Calculated properties

CuLa₃Se₇Sn (P6₃) by r2SCAN with spin–orbit coupling => Seebeck coefficient S (undoped, DOS scattering, 900 K) -332 μV/K
monoclinic Cu$_{2}$CdGeTeS$_{3}$ (Cm), In$_{\mathrm{Cd}}$, in the growth limit that most favours this defect by r2SCAN with HSE06 band edges => energy of defect formation with the Fermi level at the gap centre 0.36 eV
SrTaO3 (Imma) by r2SCAN => mean Bader charge on strontium atoms 1.62 e, mean Bader charge on tantalum atoms 2.59 e, mean Bader charge on oxygen atoms -1.40 e
GaPSe4 (P-42c), at 1.5 GPa by HSE06+D3 => computed E$_{g}$ 2.25 eV
chalcopyrite AgAlS$_{2}$ (I$\bar{4}$2d), hole-type charge carriers by r2SCAN with spin–orbit coupling => Seebeck coefficient S at T = 600 K and doping concentration 1e+18 cm⁻³ 801 μV/K, Seebeck coefficient S at T = 600 K and doping concentration 1e+19 cm⁻³ 603 μV/K, Seebeck coefficient S at T = 600 K and doping concentration 1e+20 cm⁻³ 404 μV/K, Seebeck coefficient S at T = 600 K and doping concentration 1e+21 cm⁻³ 204 μV/K
BaGeB2S6 (P1) by r2SCAN => average vibrational frequency of the barium atoms 72 cm⁻¹, average vibrational frequency of the germanium atoms 215 cm⁻¹, average vibrational frequency of the boron atoms 572 cm⁻¹, average vibrational frequency of the sulfur atoms 277 cm⁻¹
tetragonal ScTiPd$_{2}$Sn$_{2}$(111) surface (P$\bar{4}$m2) by LDA => E$_{surf}$ 1.66 J/m^2
orthorhombic CuBiO$_{3}$(100) surface (Pnma), 13.2 Å thick film by PBEsol => density of states N(E) averaged over approximately E$_{F}$ ± 0.2 eV 0.333 states/eV per atom
orthorhombic Ce$_{2}$ReC$_{2}$ (Pnma) by r2SCAN => V$_{zz}$(Re) -44.1 ×10²¹ V/m², asymmetry parameter η of the Re EFG tensor 0.91, Re quadrupolar coupling constant C$_{Q}$ (absolute value) 2069 MHz, position of the highest-frequency peak in the rhenium NQR spectrum 555 MHz
trigonal BaLa$_{2}$Co$_{3}$O$_{9}$ (P$\bar{3}$) by HSE06 => computed single-spin-channel band gap 3.00 eV
chalcopyrite CdSiAs$_{2}$ by an optimally tuned hybrid (PBE-based) => tuned amount of Fock exchange in the short range 25.4 %, ⟨r²⟩ − ⟨r⟩² of the Wannier function used for tuning 3.61 Å²
Ba3TiTa4O15 (P4/mbm) by r2SCAN => E$_{hull}$ 9 meV atom⁻¹, cohesive energy per atom 7.01 eV atom⁻¹, theoretical density 7.55 g/cc, formation energy with SOC -3.298 eV atom⁻¹
α-KAl(NH$_{2}$)$_{4}$ by r2SCAN => K$_{0}$ 17 GPa
monoclinic ZrSnS$_{4}$ (C2/m) by r2SCAN+rVV10 and r2SCAN => Fröhlich polaron constant α of conduction electrons 1.34, conduction-band polaron binding energy 43 meV, electron-polaron mass m$_{pol}$ 0.59 mₑ, hole Fröhlich coupling constant 2.24, hole polaron binding energy 79 meV, effective longitudinal optical phonon frequency 32 meV
monoclinic AcGaZrO$_{5}$ (C2/c) by r2SCAN with spin–orbit coupling => valence-band spin splitting 0.00 meV, valence-band linear Rashba/Dresselhaus spin-splitting coefficient 0.00 eV Å, conduction-band spin splitting 0.00 meV, conduction-band spin-splitting coefficient α 0.00 eV Å
tetragonal Rh$_{4}$PdAl$_{5}$(110) surface (P4/mmm), 6.3 Å thick film by SG4 => work function φ 4.74 eV
orthorhombic CuCN$_{2}$ (Cmcm) by r2SCAN => net magnetization 0.00 Bohr magnetons per atom
ZnBiI (Cmcm) by rVV10 => volume per atom 37.0 A^3/atom
hexagonal AlB$_{2}$ (P6/mmm), uniaxially strained by -1.2% along [11$\bar{2}$0] by HSE06 => volume per atom 8.4 A^3/atom
tetragonal Ti$_{2}$Ni$_{2}$GaSb (I$\bar{4}$2d), at T = 600 K by r2SCAN => intragranular κ$_{lat}$ along the a axis (grain size 100 nm) 4.6 W/mK, lattice thermal conductivity along the b axis within a single 100 nm grain 4.6 W/mK, grain-interior phonon thermal conductivity parallel to c at 100 nm grain size 4.2 W/mK
tetragonal Cu$_{3}$VO$_{4}$ (I$\bar{4}$2m) by r2SCAN => bandgap pressure coefficient α$_{P}$ 10.9 meV/GPa, computed dE_g/d ln V -1.46 eV, computed change in the smallest direct energy gap per unit volumetric strain -1.51 eV, inverse volume compressibility 134 GPa
triclinic BaAg$_{2}$SnSeS$_{3}$ (P1), N$_{\mathrm{S}}$, Wyckoff position 1a (0.17, 0.06, 0.51) by HSE06 => transition level ε(0/-) measured from the VBM 0.04 eV, transition level ε(0/-) measured down from the CBM 1.17 eV
rhombohedral LaOF, V$_{\mathrm{O}}$ by HSE06 (remark: further charges may be stable) => transition level ε(2+/+) measured from the VBM 3.63 eV, transition level ε(2+/+) measured down from the CBM 2.22 eV, transition level ε(+/0) measured from the VBM 4.62 eV, transition level ε(+/0) measured down from the CBM 1.23 eV
orthorhombic HfZrAs$_{2}$Se$_{2}$ (Imm2) by r2SCAN => 44 component of the elastic stiffness tensor in Voigt notation 61.7 GPa, 55 component of the elastic stiffness tensor in Voigt notation 84.6 GPa, 66 component of the elastic stiffness tensor in Voigt notation 56.6 GPa